Q: What does r2SCAN give for Mg9Sn5 [R-3, No. 148]?
A: The distance to the convex hull is 42 meV/atom, the atomisation energy per atom is 2.47 eV atom⁻¹, the electronic density of states at the Fermi level N(E_F) is 0.005 per eV per atom, the unrenormalized Sommerfeld coefficient γ_0 is 0.15 mJ/(mol K²), the ρ is 4.01 g/cm³ and the ΔH_f (incl. SOC) is -0.210 eV atom⁻¹.